Computed values

Crystal & Space group & Case & Method & Remark & Franck–Condon shift for electron capture at charge 0 [eV] & Mean phonon energy ħω for electron capture at q = 0 [meV] & Huang–Rhys factor S (lower bound, electron capture, q = 0) \\
\hline
monoclinic ZrO$_2$ & No. 14 & Zr-site Ru & r2SCAN with HSE06 band edges & further charges may be stable & 1.24 & 59 & 21.0 \\